First-principles data

r²SCAN predicts that double perovskite Ba2ScSbO6 has a cell volume of 555.6 Å³ and a number of formula units Z of 4.
r²SCAN gives Bi2RuFeO6 (space group R3) a conventional cell volume (hexagonal axes, 30 atoms) of 376.0 Å³ and a volume per atom of 12.53 Å³.
MACE-MPA-0 (machine-learned potential) predicts that Bi3Sb3Te8 (space group C2/m) has a conventional cell volume (28 atoms) of 987.3 Å³ and a volume per atom of 35.26 Å³.
r²SCAN+rVV10 gives monoclinic Rb2Ag2ThSe4 (space group C2/m, monoclinic) a cell volume V of 514.3 Å³ and a number of atoms in the cell of 18.